- Fdd2 PdF4(010) on C2/m Lu2Si2O7(110): r²SCAN+rVV10 work of separation W_sep 0.890 J/m², closest atomic contact across the interface 2.24 Å, interface dipole barrier 2.75 eV
- β-Zr2N2S (0001)/zircon GdVO4 (100): r²SCAN+rVV10 work of separation W_sep 1.08 J/m², closest atomic contact across the interface 2.13 Å, interface dipole barrier 0.162 eV
- cubic TiN (100)/trigonal MgAl2C2 (0001): r²SCAN+rVV10 (remark: this method failed a lab check: work of separation) work of separation W_sep 1.50 J/m²
- orthorhombic PtSi (011)/monoclinic GeS2 (001): r²SCAN+rVV10 (remark: this method failed a lab check: work of separation) work of separation W_sep 0.760 J/m²